Compound; Space group; Case; Method; Result
MgZnTe2; P3m1, No. 156; -; r2SCAN+rVV10; "mean Bader effective charge QB of Mg 1.60 e; mean Bader effective charge QB of Zn 0.63 e; mean Bader effective charge QB of Te -1.12 e"
TaNbWAl9; Fmm2, No. 42; neutral tantalum-on-aluminum antisite defect (next to 8 Al, 1 Nb, 1 Ta and 2 W), 36-atom cell; r2SCAN; "average outward movement of the atoms coordinating the defect site 0.008 Å; maximum displacement of a host atom from its unrelaxed position 0.060 Å"
Ti3MnC2As2; P3m1; -; r2SCAN; "magnetization 0.23 T; DOS spin polarization at EF -6 %"
Zn3STe2; P1, No. 1; -; r2SCAN; mean atomic volume 23.1 Å3/atom